According to r2SCAN with HSE06 band edges, a film of NbPtSi on 4H-SiC (0001) (remark: this method failed its lab check) has a Φ_Bn of 1.55 eV and a Φ_Bp of 1.58 eV.
At the PET-OMat-S (machine-learned potential) level, PdPt4Te in Cm shows an elastic Debye temperature θ_D of 171.7 K.
At the r2SCAN meta-GGA level, Ru3Zn in P-6m2 shows a calculated electronic band gap of 0.00 eV.
At the BEEF-vdW level, MgCdGe2P4 in I-4 shows a cell volume per atom of 23.0 Å^3/atom.